DFT results

formula	symmetry	case	functional	remark	result
L10 NiCu	-	isolated Mn impurity	r2SCAN meta-GGA	it replaces Cu	enthalpy of solution at saturation 0.03 eV; ΔV on adding the solute 2.2 Å³ per solute atom; μ_solute 3.5 μ_B
NbAs	I41md	dilute Zn solute	r2SCAN meta-GGA	it replaces As	enthalpy of solution at saturation 2.09 eV; ΔV on adding the solute 0.9 Å³ per solute atom
osbornite (titanium nitride)	-	isolated Ru impurity	r2SCAN meta-GGA	it replaces Ti	enthalpy of solution at saturation 2.13 eV; ΔV on adding the solute 0.8 Å³ per solute atom
D8m pentamolybdenum trisilicide	-	isolated W impurity	r2SCAN meta-GGA	it replaces Mo	enthalpy of solution at saturation 0.03 eV; ΔV on adding the solute 0.4 Å³ per solute atom
L10 NiPt	P4/mmm	dilute Ag solute	r2SCAN meta-GGA	it replaces Ni	enthalpy of solution at saturation 0.66 eV; ΔV on adding the solute 6.9 Å³ per solute atom
L10 manganese aluminum	-	isolated Cu impurity	r2SCAN meta-GGA	it replaces Mn	enthalpy of solution at saturation 0.19 eV; ΔV on adding the solute -2.2 Å³ per solute atom